When trigonal Fe3Ru3Ag [P3m1, #156] is calculated with r2SCAN, the unit cell volume (Z = 1) is 94.85 Å³ and the volume per atom is 13.55 Å³.
When hexagonal silicon carbide (SiC) [P-6m2, #187] is calculated with r2SCAN, the unit cell volume (2 atoms) is 17.99 Å³.
We ran SevenNet-l3i5 (machine-learned potential) on tetragonal Ti2CuAl2 [I4mm, #107] and found that its unit cell volume (Z = 2) is 149.0 Å³ and its volume per atom is 14.90 Å³.
We ran AM05 on B2 IrAl and found that its unit cell volume is 26.63 Å³ and its number of atoms in the cell is 2.
When Y3InAlN5 [Cm] is calculated with PBE, the unit cell volume is 281.3 Å³ and the number of formula units Z is 2.
When α-Al2O3 [R-3c] is calculated with MACE-MPA-0 (machine-learned potential), the unit cell volume (hexagonal axes) is 262.1 Å³, the number of atoms in the cell is 30 and the volume per atom is 8.737 Å³.
When orthorhombic K4VBi2 [Cmcm, #63] is calculated with PBE, the unit cell volume (28 atoms) is 1199 Å³.
When NiAs-type PtSn [P63/mmc, #194] is calculated with HISS, the unit cell volume is 79.77 Å³ and the number of formula units Z is 2.